{"compound": "SrMnGe", "space_group": "P4/nmm", "method": "PET-OMat-S (machine-learned potential)", "volume of the unit cell [Å³]": 146.2, "number of formula units Z": 2, "volume per atom [Å³]": 24.36}
{"compound": "PtBa", "space_group": "P63/mmc, #194", "method": "MACE-MPA-0 (machine-learned potential)", "volume of the unit cell (Z = 2) [Å³]": 127.6}